1. orthorhombic H2Na2SSe in No. 26: r2SCAN meta-GGA ⟨q_Bader⟩(Na) 0.85 e, ⟨q_Bader⟩(H) -0.09 e, ⟨q_Bader⟩(Se) -0.74 e, ⟨q_Bader⟩(S) -0.78 e
2. orthorhombic C7H6NNaO3S2 in No. 19: r2SCAN+rVV10 ⟨q_Bader⟩(Na) 0.90 e, ⟨q_Bader⟩(C) 0.00 e, ⟨q_Bader⟩(O) -1.35 e, ⟨q_Bader⟩(N) -1.47 e, ⟨q_Bader⟩(H) 0.25 e, ⟨q_Bader⟩(S) 1.54 e
3. monoclinic F6KTiV in No. 15: r2SCAN+U ⟨q_Bader⟩(K) 0.92 e, ⟨q_Bader⟩(Ti) 2.20 e, ⟨q_Bader⟩(V) 1.62 e, ⟨q_Bader⟩(F) -0.79 e
4. cubic CuLa4Pd12 in No. 229: r2SCAN meta-GGA ⟨q_Bader⟩(La) 1.54 e, ⟨q_Bader⟩(Pd) -0.51 e, ⟨q_Bader⟩(Cu) -0.01 e
5. monoclinic C11H15AgCl2N2O6S in No. 4: r2SCAN+rVV10 ⟨q_Bader⟩(Ag) 0.64 e, ⟨q_Bader⟩(C) 0.14 e, ⟨q_Bader⟩(O) -1.33 e, ⟨q_Bader⟩(N) -1.30 e, ⟨q_Bader⟩(H) 0.36 e, ⟨q_Bader⟩(S) 3.42 e
6. monoclinic Cr2MgPd8 in No. 12: r2SCAN meta-GGA ⟨q_Bader⟩(Mg) 1.61 e, ⟨q_Bader⟩(Cr) 0.95 e, ⟨q_Bader⟩(Pd) -0.44 e
7. hexagonal Ge2In3La3Mn in No. 189: r2SCAN meta-GGA ⟨q_Bader⟩(La) 1.35 e, ⟨q_Bader⟩(Mn) -0.08 e, ⟨q_Bader⟩(In) -0.41 e, ⟨q_Bader⟩(Ge) -1.36 e
8. orthorhombic SnSr2Te4 in No. 40: r2SCAN+rVV10 ⟨q_Bader⟩(Sr) 1.50 e, ⟨q_Bader⟩(Sn) 0.77 e, ⟨q_Bader⟩(Te) -0.94 e
9. cubic Li2Mn3NiO8 in No. 212: r2SCAN+U ⟨q_Bader⟩(Li) 0.90 e, ⟨q_Bader⟩(Ni) 1.31 e, ⟨q_Bader⟩(Mn) 2.00 e, ⟨q_Bader⟩(O) -1.14 e
10. tetragonal InZnZr6 in No. 123: r2SCAN meta-GGA ⟨q_Bader⟩(Zr) 0.48 e, ⟨q_Bader⟩(Zn) -1.37 e, ⟨q_Bader⟩(In) -1.51 e
11. Ti6AuSn in Pm-3: r2SCAN meta-GGA ⟨q_Bader⟩(Ti) 0.72 e, ⟨q_Bader⟩(Au) -2.54 e, ⟨q_Bader⟩(Sn) -1.79 e
12. tetragonal Co3MgTi2 in No. 123: r2SCAN meta-GGA ⟨q_Bader⟩(Mg) 1.55 e, ⟨q_Bader⟩(Ti) 1.32 e, ⟨q_Bader⟩(Co) -1.40 e